{"compound": "CsErS₄Si", "space_group": "P2₁2₁2₁, #19", "system": "(0 0 1) surface, top layer Cs, then S", "method": "r²SCAN+rVV10", "E_surf [J/m^2]": 0.3}